Computed values

Formula, Space group, Method, Remark, Net moment [μB/formula unit]
Al3TiO6, "R3, rhombohedral", WC, another spin order may be lower, 1.0